Computed values

| Crystal | Method | Remark | Result |
|---|---|---|---|
| Fm-3m TiC(100) on Pm-3m BaSnO3(110), fit 4 | r2SCAN+rVV10 | this method failed a lab check: work of separation | ideal work of separation 1.25 J/m2 |
| Pm-3m LaZn(110)/P-4m2 CdZnTe2(100) [zincblende (110)] interface | r2SCAN+rVV10 | this method failed a lab check: work of separation | ideal work of separation 1.44 J/m2 |
| Im-3m Li(110)/I4/mcm Ta2B(211) interface, lattice match 2 | r2SCAN+rVV10 | - | ideal work of separation 2.36 J/m2; shortest film–substrate distance 2.25 angstrom; ΔΦ (Li relative to Ta2B) -1.30 eV |
| P63/mmc Cd(0001) on Ia-3 Lu2O3(110) | r2SCAN+rVV10 | this method failed a lab check: work of separation | ideal work of separation 0.821 J/m2 |